First-principles data

At the r²SCAN level, C15 CaNi2 shows a plasma frequency of 3.24 eV, a rms Fermi velocity of 2.88 ×10⁵ m/s, a resistivity times mean free path of 14.9 ×10⁻¹⁶ Ω m² and a spin polarisation of current of 10 %.

According to r²SCAN, CuSi2P3 (Imm2) has a plasma frequency of 0.60 eV, a rms Fermi velocity of 2.22 ×10⁵ m/s, a resistivity times mean free path of 347 ×10⁻¹⁶ Ω m², a lowest plasma frequency of 0.34 eV, a highest plasma frequency of 0.92 eV and a resistivity times mean free path along best axis of 164 ×10⁻¹⁶ Ω m².